Formula; Space group; Method; Remark; KTl2Br3–KIn2Br3 mixing energy (Immm endmembers as reference) [meV/atom]
Br6 In1 K2 Tl3; C2, #5; HSE06; doubtful: it includes the strain energy of another functional's geometry; 0.015